| crystal | space group | theory | optical dielectric constant (real part, 633 nm) | imaginary part of the dielectric function at 633 nm |
|---|---|---|---|---|
| CaAu4In | Cmmm | r²SCAN | -13 | 16 |
| BaMgCu | P-62m | r²SCAN | -10 | 13 |
| Hf3Fe2In | P4/mmm | r²SCAN | 10 | 22 |
| Sc2HfZn5 | I4/mmm | r²SCAN | 2.2 | 23 |
| LiSnN | C2/m | r2SCAN+rVV10 | 8.5 | 7.6 |
| La3NiSn3Ge2 | P-62m | r²SCAN | 0.69 | 26 |
| YNi2B2C | I4/mmm | r²SCAN | 2.4 | 18 |
| YHfSi | P4/nmm | r²SCAN | 8.0 | 16 |
| IrAu3Zn4 | P4/mmm | r²SCAN | -15 | 14 |
| MgAg2Au9 | P4/mmm | r²SCAN | -14 | 3.3 |
| La2Cu3AgGe4 | P-4m2 | r²SCAN | 1.7 | 19 |
| Sc4AsSeS2 | P2/m | r²SCAN | -0.02 | 3.7 |